intermetallic LaZr2Zn9 (R-3m) by r²SCAN => formation energy relative to the convex hull 4 meV/atom, E_coh 2.74 eV/atom, electronic DOS g(EF) 0.42 per eV per atom, unenhanced Sommerfeld coefficient γ 12.0 mJ/(mol K²), density 7.36 g/cm³
FePtCo2Mn8 (Pm) by PBEsol+DMFT => Sommerfeld coefficient γ 112.49 mJ/(mol K²)
BaAg2SbTe4 (I222) by r2SCAN+rVV10 => formation energy relative to the convex hull 119 meV/atom, E_coh 3.17 eV/atom, electronic DOS g(EF) 0.51 per eV per atom, unenhanced Sommerfeld coefficient γ 9.60 mJ/(mol K²), density 6.10 g/cm³, ΔHf (incl. SOC) -0.494 eV/atom
intermetallic VAu (P4/mmm) by PBEsol+DMFT => Sommerfeld coefficient γ 19.440 mJ/(mol K²)
intermetallic Cu2AuZn (P4/mmm) by r²SCAN => formation energy relative to the convex hull 0.0 meV/atom, E_coh 3.29 eV/atom, electronic DOS g(EF) 0.28 per eV per atom, unenhanced Sommerfeld coefficient γ 2.68 mJ/(mol K²), density 11.95 g/cm³, ΔHf (incl. SOC) -0.135 eV/atom
HfTi2Co4As4 (Pm) by r²SCAN => formation energy relative to the convex hull 110 meV/atom, E_coh 4.81 eV/atom, electronic DOS g(EF) 0.41 per eV per atom, unenhanced Sommerfeld coefficient γ 10.7 mJ/(mol K²), density 8.28 g/cm³, ΔHf (incl. SOC) -0.620 eV/atom
ordered W0.5Mo0.5Ge2 (P4/mmm) by r²SCAN => formation energy relative to the convex hull 86 meV/atom, E_coh 4.84 eV/atom, electronic DOS g(EF) 0.17 per eV per atom, unenhanced Sommerfeld coefficient γ 1.17 mJ/(mol K²), density 10.49 g/cm³, ΔHf (incl. SOC) 0.025 eV/atom
intermetallic VWZn (P3m1) by PBEsol+DMFT => Sommerfeld coefficient γ 6.771 mJ/(mol K²)
CaHPO3·H2O (P21/c) by r2SCAN+rVV10 => 50 K vibrational entropy 8.1 J/(mol K), 100 K vibrational entropy 32.4 J/(mol K), 200 K vibrational entropy 84.6 J/(mol K), 298 K vibrational entropy 128.7 J/(mol K), 600 K vibrational entropy 231.3 J/(mol K), 1000 K vibrational entropy 323.1 J/(mol K)
intermetallic Sc2Co3Pt (P6_3/mmc) by r²SCAN => formation energy relative to the convex hull 18 meV/atom, E_coh 5.21 eV/atom, electronic DOS g(EF) 0.49 per eV per atom, unenhanced Sommerfeld coefficient γ 6.96 mJ/(mol K²), density 8.71 g/cm³, ΔHf (incl. SOC) -0.558 eV/atom
NbNi4Ge2 (P42/mnm) by r²SCAN => formation energy relative to the convex hull 88 meV/atom, E_coh 4.96 eV/atom, electronic DOS g(EF) 0.77 per eV per atom, unenhanced Sommerfeld coefficient γ 12.74 mJ/(mol K²), density 8.86 g/cm³
LaRhPtIn (P-3m1) by r²SCAN => formation energy relative to the convex hull 68 meV/atom, E_coh 5.20 eV/atom, electronic DOS g(EF) 0.53 per eV per atom, unenhanced Sommerfeld coefficient γ 4.96 mJ/(mol K²), density 10.66 g/cm³, ΔHf (incl. SOC) -0.820 eV/atom
Sn3W(PO4)6 (R3) by r²SCAN => constant-volume heat capacity at 50 K 85 J/(mol K), constant-volume heat capacity at 100 K 218 J/(mol K), constant-volume heat capacity at 200 K 418 J/(mol K), constant-volume heat capacity at 298 K 544 J/(mol K), constant-volume heat capacity at 600 K 724 J/(mol K), constant-volume heat capacity at 1000 K 796 J/(mol K)
Mg3BN3 (P4/mmm), at 5 GPa by PET-OMAD-S (machine-learned potential) => S(298.15 K) 99.96 J/(mol K)
intermetallic ZrCuZn3 (P2_1/m) by r²SCAN => formation energy relative to the convex hull 68 meV/atom, E_coh 3.01 eV/atom, electronic DOS g(EF) 0.40 per eV per atom, unenhanced Sommerfeld coefficient γ 4.75 mJ/(mol K²), density 7.69 g/cm³
cobalt boride CoB (Cmcm) by PBEsol+DMFT => Sommerfeld coefficient γ 1.926 mJ/(mol K²) [expt.: CoB (Pnma): Sommerfeld coefficient = 0.66 mJ/(mol K²)]